Simulation summary

LiIr [P-6m2, #187] by PBEsol -> formation energy per atom -0.19 eV per atom
Hg3RhSe2F5 [Cm, #8] by r2SCAN -> formation energy per atom -1.24 eV per atom
Br2O [I41/amd] by r²SCAN+rVV10 -> formation energy per atom 0.27 eV per atom
ZrTaTe4 [Cm, #8] by r²SCAN+rVV10 -> formation energy per atom -0.65 eV per atom